Computed values

Formula, Symmetry, Theory, Conventional cell volume [Å³], Number of formula units Z
Ge8S5SeTe2, "P2/m, no. 10", MACE-MPA-0 (machine-learned potential), 355.3, 1